Y2PdAl8 (1 0 0) surface [P4/mmm], top layer Y2PdAl3, then 5 Al and, on the other side, top layer 5 Al, then Y2PdAl3; DFT (r2SCAN); mean surface energy 1.28 J/m²; mean tensile surface stress averaged over directions 1.5 N/m
Ni(111)/fluorite-type CdF2(110) stack; r²SCAN+rVV10 (remark: this method failed a lab check: a work of adhesion's change between two substrates); work of separation 1.32 J/m²; work of adhesion (at most twice the metal's surface energy) 1.32 J/m²; contact angle 118 degrees
CdZnSb4 [P21/c], temperature: 300; Boltzmann equation in PET-MAD, on a structure that the potential relaxed and DFT didn't; mean lattice thermal conductivity at 300 K by the Boltzmann equation in a learned potential 4.63 W/(m K); lattice thermal conductivity in its best direction at 300 K by the Boltzmann equation in a learned potential 5.42 W/(m K); lattice thermal conductivity in its worst direction at 300 K by the Boltzmann equation in a learned potential 4.23 W/(m K); ratio of the best direction's lattice thermal conductivity to the worst's at 300 K by the Boltzmann equation in a learned potential 1.28; mean lattice thermal conductivity with one isotope of each element at 300 K by the Boltzmann equation in a learned potential 4.67 W/(m K); mean width of the phonons, as a share of their frequency, at 300 K by the Boltzmann equation in a learned potential 1.15 %
BaAlBO3F2 [P6_3/m], neutral aluminum vacancy (VAl), 48-atom cell; DFT (r2SCAN); net spin moment of the cell 3 μB; largest spin moment on one atom 0.563 μB
Na2TlGaPo4 [I-4]; HSE06+D3; magnetic moment 0.00 μB/atom
Ca6Sn2O [P-3m1], (0001) surface, 11.3 Å film; r²SCAN+D3(BJ)-ATM; work function 3.24 eV
LiAgHg2Br6 [R-3]; r²SCAN+rVV10; energy above hull 30 meV/atom; cohesive energy 2.25 eV/atom; density 6.03 g/cm³; formation energy with spin-orbit coupling -0.726 eV/atom
Sc4Zr5 (1 0 0) surface [I4/mmm], 9.5 Å film; DFT (r2SCAN); work function 3.17 eV
1L-HfSeS/1L-MoSe2; r²SCAN+rVV10; binding energy 15.41 meV/Å²; spacing 3.432 Å; interface dipole 0.032 eV
CaMgGa6 [Pmm2]; DFT (r2SCAN); bulk modulus 55 GPa
In3GaP2As2 [Amm2], +2.25% shear strain between [100] and [010]; r²SCAN-L; energy relative to the unstrained cell 0.833 meV/atom; shear stress 0.473 GPa
CaAsP2 [P-1]; DFT (r2SCAN) (remark: without LO-TO splitting); highest zone-center phonon 451 cm-1
KLiMoO4 [Cc]; r²SCAN with spin–orbit coupling; valence spin splitting 0.00 meV; conduction spin splitting 16 meV
LaPd10Cu2 [Fmmm]; DFT (r2SCAN); resistivity times mean free path along worst axis 19.1 ×10⁻¹⁶ Ω m²
TmCuO2 [P6_3/mmc]; DFT (r2SCAN); density 7.55 g/cm³; energy above competing phases 25 meV/atom
La3Si [Cmcm]; DFT (r2SCAN); log moment slope with log volume 1.57; hydrostatic bulk modulus 33.4 GPa